First-principles data

When Ba2SrRuS6 (space group I4/m) is calculated with GGA-PBEsol, the cell volume (20 atoms) is 480.2 Å³.
When Zr2Nb2CN (space group P3m1) is calculated with GGA-PBEsol, the cell volume (6 atoms) is 88.74 Å³.
When h-BN is calculated with LDA, the conventional cell volume is 34.46 Å³, the number of formula units Z is 2 and the volume per atom is 8.616 Å³.
We ran SG4 on TaNbPd (space group P4/nmm) and found that its conventional cell volume (Z = 2) is 99.42 Å³.